compound; symmetry; method; unit cell volume (10 atoms) [Å³]
Nb4Pd; C2/m; MACE-MPA-0 (machine-learned potential); 175.8